First-principles data

Hf3ZrC4 (space group Pm-3m, cubic) | DFT (r2SCAN) | energy above hull (E_hull): 4 meV atom⁻¹ | cohesive energy: 7.97 eV per atom | density of states at the Fermi energy: 0.12 per eV per atom | Sommerfeld constant without mass enhancement: 2.24 mJ/(mol K²) | density ρ: 11.08 g/cm3 | formation energy per atom including spin-orbit coupling: -1.062 eV per atom